First-principles data

optB88-vdW predicts that Ni5AuSn2 (space group Amm2) (remark: doubtful: it includes the strain energy of another functional's geometry) has an E_f of 0.02 eV/atom.

HSE06 predicts that Sc5BN6 (space group P2/m) has an E_f of -1.37 eV/atom.

PBEsol predicts that TaNi4Zn (space group F-43m) has a ρ_calc of 11.20 g/cm3, an average nearest-neighbor distance of 2.459 Å, a unit-cell edge length a of 6.584 Å and an average bond length from Ni to its 6 closest atoms of 2.328 Å.

r2SCAN+rVV10 gives bcc SeF6 a ρ_calc of 3.04 g/cm3, an E_hull (compound itself excluded from the hull) of 20 meV per atom and an energy of cohesion of 2.93 eV/atom.

r²SCAN predicts that VMoRhPt (space group Pmmm) has a Mo NQCC (absolute value) of 0.548 MHz and a highest nuclear quadrupole resonance frequency of molybdenum of 0.158 MHz.

r2SCAN+U predicts that LiFeInF6 (space group P4_2nm) has a main component Vzz of the EFG tensor at In of 5.72 ×10²¹ V/m², an indium electric field gradient (EFG) asymmetry parameter of 0.08, an In NQCC (absolute value) of 107 MHz and a highest nuclear quadrupole resonance frequency of indium of 17.8 MHz.

r2SCAN+rVV10 gives Ag3Bi3InSe8 (space group R-3m) an Ag 4d partial density of states at the Fermi level per eV per Ag atom of 0.19, a Bi 6s partial density of states at the Fermi level per eV per Bi atom of 0.12, a Bi 6p partial density of states at the Fermi level per eV per Bi atom of 0.051, an In 5s partial density of states at the Fermi level per eV per In atom of 0.008, an In 5p partial density of states at the Fermi level per eV per In atom of 0.012 and a Se 4p partial density of states at the Fermi level per eV per Se atom of 0.37.

the RPA on formation and cohesion (on r2SCAN's orbitals) predicts that NbIr (space group Pmma) has a random-phase-approximation (RPA) formation energy of -0.57 eV/atom and an atomisation energy per atom within the random phase approximation (RPA) of 7.67 eV/atom.

r2SCAN+rVV10 with HSE06 band edges predicts that the TaN(110)/single-layer PtS2 junction (remark: the sheet didn't stay whole; this method failed a lab check: a barrier's change between two contacts, against spectra) has a φBn of 1.77 eV and a φBp of 0.879 eV.

r²SCAN predicts that YCu8In3 (space group R3m) has a lightness (L*) of 85, a CIE 1976 a* coordinate of -1, a CIELAB b* (+ yellow, − blue) of 7 and a colour coordinate C* (CIELAB) of 7.

HSE06 with spin–orbit coupling predicts that holes in BaSr(CO3)2 (space group C2/c) has a thermoelectric power at 900 K and a carrier density of 1e+18 cm⁻³ of 772 μV/K, a thermoelectric power at 900 K and a carrier density of 1e+19 cm⁻³ of 574 μV/K, a thermoelectric power at 900 K and a carrier density of 1e+20 cm⁻³ of 376 μV/K and a thermoelectric power at 900 K and a carrier density of 1e+21 cm⁻³ of 177 μV/K.

r2SCAN+rVV10 predicts that PmPo (space group Fm-3m) (remark: metallic, and in good metals electrons carry most of the heat) has a B/G of 3.27, a longitudinal sound velocity of 3.06 km/s, a transverse elastic wave velocity vt of 1.43 km/s, a mean acoustic wave velocity of 1.61 km/s, a Debye temperature (ΘD) of 149 K and a glass limit of κ_lat of 0.32 W/(m K).

r²SCAN gives ZrTaAg (space group P4/nmm) an interband ε2 at 3 eV of 14 and an interband ε2 at 5 eV of 10.

r2SCAN+rVV10 shifted to the HSE06 gap gives Cs3RbTl2Br6 (space group C2/m) a RI (λ = 589 nm, ⊥ ab plane) of 1.82, an index of refraction for a-polarized light (589 nm) of 1.83 and an index of refraction for b-polarized light (589 nm) of 1.83.

r2SCAN+rVV10 shifted to the HSE06 gap gives KVPS5 (space group C2/m) a calculated absorption threshold measured from the band-gap energy of 0.12 eV, a direct-transition absorption onset at α = 10 × 10⁴ cm⁻¹ of 2.47 eV, an α at 589 nm (direct transitions only) of 2.3 per μm and a maximum theoretical PV efficiency for a 0.5-micrometer-thick absorber (direct absorption only) of 28.4 %.

r²SCAN gives Mg3ZrAu4 (space group P4/mmm) a plasma energy of 6.29 eV, a square root of the mean-square Fermi velocity of 8.65 ×10⁵ m/s, a bulk resistivity × electron mean free path of 11.3 ×10⁻¹⁶ Ω m², a smallest principal plasma frequency of 5.27 eV, a maximum Drude plasma frequency of 6.74 eV and a ρλ along the most favorable axis of 9.78 ×10⁻¹⁶ Ω m².

r2SCAN+U predicts that Co3V2O8 (space group Cmc2_1) has a minimum V–O interatomic distance of 1.70 Å and a minimum Co–O interatomic distance of 2.03 Å.

PBEsol gives Hf2NbPt (space group Fm-3m) a lowest zone-center optical phonon frequency (negative if imaginary) of 132.6 cm-1, a λe-ph of 0.461 and an electron mean free path (EMFP) at 300 K of 4.293 nm.

r²SCAN predicts that the (10-11) facet of nowackiite (Cu6Zn3As4S12) (terminated by AsS over As, from the bulk band edges) has a surface EA of 4.85 eV.

r²SCAN gives AgCuHgSnS4 (space group I-4) (evaluated at temperature T = 300 K) a cubic anharmonic force as a percentage of the harmonic force at classical thermal displacements of 25, a percentage contribution of four-phonon processes to the scattering of heat-carrying phonons of 33 and a percent of lattice heat conduction due to interband phonon tunneling of 11.

r²SCAN gives the (001) surface of MgS (space group P4) a surface energy of 0.50 J/m².

r²SCAN gives Rh5GaAl4 (space group P4/mmm) a Rh 4d partial density of states at the Fermi level per eV per Rh atom of 0.28, a Ga 4s partial density of states at the Fermi level per eV per Ga atom of 0.009, a Ga 4p partial density of states at the Fermi level per eV per Ga atom of 0.13 and an Al 3p partial density of states at the Fermi level per eV per Al atom of 0.12.

r2SCAN+SOC predicts that the (110) Cs2TcBr6 surface (space group Fm-3m) (slab thickness = 14.8 Å) (remark: doubtful: it includes the strain energy of another functional's geometry) has a surface energy of 0.12 J/m².

r2SCAN+rVV10 predicts that Mn2HfTe4 (space group C2/m) has an rms vibrational amplitude of manganese along a single axis at T = 298 K of 0.126 Å, an rms vibrational amplitude of hafnium along a single axis at T = 298 K of 0.092 Å and an rms vibrational amplitude of tellurium along a single axis at T = 298 K of 0.100 Å.

HSE06 gives SrHgCd2GeS6 (space group Cc) a V/N of 26.1 Å³/atom.

r²SCAN predicts that B19 WIr (evaluated at temperature T = 600 K) has a median mean free path of heat carriers of 24 nm, a median group velocity of heat-carrying phonons of 1.7 km/s and a κ-weighted median phonon relaxation time of 14 ps.

r²SCAN gives ScGa3N4 (space group Cm) (remark: signs depend on the cell's orientation) an electro-optic coefficient r23 of -1.54 pm/V, an electro-optic coefficient r42 of -1.43 pm/V, an electro-optic coefficient r13 of 0.93 pm/V, an electro-optic coefficient r51 of 0.87 pm/V, an electro-optic coefficient r53 of -0.67 pm/V and an electro-optic coefficient r31 of -0.58 pm/V.

r²SCAN gives CsPdPb2 (space group Cmcm) a calculated band gap including spin-orbit coupling of 0.00 eV.

r²SCAN gives Ni6ZnGa (space group P4/mmm) a Ni 3d partial density of states at the Fermi level per eV per Ni atom of 0.62, a Zn 3d partial density of states at the Fermi level per eV per Zn atom of 0.024, a Ga 4s partial density of states at the Fermi level per eV per Ga atom of 0.14 and a Ga 4p partial density of states at the Fermi level per eV per Ga atom of 0.14.

HSE06 gives Na2UTe3 (space group C2/m) a calculated band gap in one spin channel of 2.73 eV.

r2SCAN+rVV10 predicts that Cs2PdI2Br4 (space group I4/mmm) has an electron effective mass for density of states calculations of 0.51 m₀, a 300 K effective density of conduction-band states NC of 9e+18 cm^-3, a gap to the next-higher conduction band of 0.74 eV, an effective mass of holes of 1.1 m₀, a hole DOS mass mdh of 4.2 m₀ and an effective density of states for holes at T = 300 K of 2.2e+20 cm^-3.

r²SCAN predicts that Hf3TiZn12 (space group P4/mmm) has a main component Vzz of the EFG tensor at Ti of -1.22 ×10²¹ V/m², a titanium electric field gradient (EFG) asymmetry parameter of 0.00, a Ti NQCC (absolute value) of 7.31 MHz and a highest nuclear quadrupole resonance frequency of titanium of 1.57 MHz.